Formula & Space group & System & Method & Result \\
\hline
monoclinic ordered Cs0.5Rb0.5ClO3 & C2/c, monoclinic & - & DFT (r2SCAN) & nearest neighbours (Cl–O) 1.49 Å; nearest neighbours (Rb–O) 2.87 Å; nearest neighbours (Cs–O) 3.18 Å \\
tetragonal Na5YW4O16 & I41/a, tetragonal & - & DFT (r2SCAN) & formation energy -2.53 eV/atom \\
Y2Ir5InSi2 & P4/mbm & - & DFT (r2SCAN) & field gradient Vzz (Si) -1.52 ×10²¹ V/m² \\
NbGe2 & I4/mmm & on the lattice of VGe2 & DFT (r2SCAN) & lowest optical phonon at the zone centre (negative if imaginary) 202.3 cm⁻¹ \\
tetragonal TaRuPt2 & I4/mmm, tetragonal & - & DFT (r2SCAN) & interband ε2 (0.5 eV) 48; interband ε2 (0.75 eV) 37; interband ε2 (1 eV) 32; interband ε2 (1.25 eV) 32; interband ε2 (1.5 eV) 37; interband ε2 (2 eV) 32 \\
tetragonal YTaAl & P4/nmm, tetragonal & - & DFT (r2SCAN) & electrons per atom (filled shells, Y 4d) 2.0; band centre from the Fermi level (filled shells, Y 4d) -1.50 eV; electrons per atom (filled shells, Ta 5d) 4.0; band centre from the Fermi level (filled shells, Ta 5d) -1.55 eV; electrons per atom (filled shells, Al 3p) 2.5; band centre from the Fermi level (filled shells, Al 3p) -1.79 eV \\
Sr2Pt4GaSb3 & P-4m2 & - & DFT (r2SCAN) & colour CIELAB (L*) 77; colour CIELAB (a*) -4; colour CIELAB (b*) 11; colour CIELAB (C*) 12 \\
tetragonal La6AgIn & I4/mmm, tetragonal & - & DFT (r2SCAN) & electrons per atom (filled shells, In 5s) 1.1; band centre from the Fermi level (filled shells, In 5s) -5.53 eV; electrons per atom (filled shells, In 5p) 2.0; band centre from the Fermi level (filled shells, In 5p) -1.49 eV \\